- AsAuSr2 in #166: r2SCAN+rVV10 unit-cell volume (hexagonal axes) 379.8 Å³, number of atoms in the cell 12, volume per atom 31.65 Å³
- AlC2Cr2V in #194: r2SCAN meta-GGA unit cell volume (12 atoms) 129.7 Å³
- LiO6Ti2Y in #146: PET-MAD-S 1.6 (machine-learned potential) volume of the conventional unit cell (hexagonal axes) 326.7 Å³, number of formula units Z 3, volume per atom 10.89 Å³
- CsNO3 in R3m: r2SCAN+rVV10 cell volume V (hexagonal axes, Z = 3) 267.6 Å³
- CdSn4Te5 in #87: r2SCAN meta-GGA cell volume (20 atoms) 628.3 Å³
- cubic double perovskite NbO6Pb2Sc: r2SCAN meta-GGA volume of the conventional unit cell 537.7 Å³, number of atoms in the cell 40
- O8TiW2 in #164: r2SCAN+D3(BJ) unit cell volume (11 atoms) 164.7 Å³
- Rh2VZn in #139: r2SCAN meta-GGA cell volume V 106.9 Å³, number of atoms in the cell 8
- Cu2ScTe4Y in #10: HSE06 hybrid DFT volume of the conventional unit cell 221.2 Å³, number of formula units Z 1
- Sr7CaMn3Ti5O24 in Cm: r2SCAN+U unit cell volume 920.8 Å³, number of atoms in the cell 80, volume per atom 11.51 Å³
- CaHf2O6Sr in #38: DFT-LDA cell volume 267.4 Å³, number of atoms in the cell 20, volume per atom 13.37 Å³
- CNNb2Si2 in #99: RPBE unit cell volume 71.00 Å³, number of atoms in the cell 6, volume per atom 11.83 Å³
- As2F12KTl in #2: PET-MAD-S 1.6 (machine-learned potential) unit-cell volume (Z = 1) 231.8 Å³, volume per atom 14.49 Å³
- IrO3 in R-3c: r2SCAN+rVV10 unit cell volume (hexagonal axes) 251.0 Å³, number of formula units Z 6
- Au2IrPt2Ru2 in #139: r2SCAN meta-GGA unit-cell volume (Z = 2) 213.1 Å³
- CdIrNiGa in F-43m: HSEsol cell volume (Z = 4) 226.5 Å³
- Ge2Ir5Ni2Si2 in #156: DFT (PBEsol) unit cell volume (Z = 1) 151.4 Å³
- Cd2HgSe4Zn in #8: Stillinger-Weber (force field) unit cell volume 423.8 Å³, number of formula units Z 2, volume per atom 26.49 Å³
- C36H36N2O3Zn in #5: r2SCAN+rVV10 unit cell volume 1466 Å³, number of formula units Z 2
- AgAs3Si2 in #36: HSE06+D3 conventional cell volume 512.2 Å³, number of atoms in the cell 24, volume per atom 21.34 Å³
- Bi2Ge2Se5 in #8: r2SCAN meta-GGA cell volume (18 atoms) 507.2 Å³
- Ga3MgNi4 in #166: DFT (PBEsol) cell volume (hexagonal axes, Z = 3) 292.6 Å³
- Ca3OZn in #221: DFT (PBEsol) cell volume V (5 atoms) 108.2 Å³
- rhombohedral double perovskite Ba2IrLaO6: SCAN volume of the conventional unit cell (hexagonal axes, 30 atoms) 469.6 Å³